Calculated properties

| compound | space group | functional | cell volume V (hexagonal axes) [Å³] | number of atoms in the cell |
|---|---|---|---|---|
| Sn$_3$In$_2$Cu$_3$ | R-3m, No. 166 | WC | 491.9 | 24 |